Calculated properties

At the HSE06 level, the rubidium sodium sulfide RbNaS in P4/nmm shows a volume of the conventional unit cell (6 atoms) of 167.9 Å³.
At the PBEsol level, La₃YGePTe₂ in Pm shows a volume of the conventional unit cell of 233.9 Å³, a number of atoms in the cell of 8 and a volume per atom of 29.23 Å³.
According to PBEsol+U, zinc hexafluorozirconate in R3̄ has a volume of the conventional unit cell (hexagonal axes) of 388.9 Å³ and a number of formula units Z of 3.
At the r2SCAN level, the samarium rhodium antimonide SmRhSb in Pnma shows a volume of the conventional unit cell of 263.5 Å³ and a number of atoms in the cell of 12.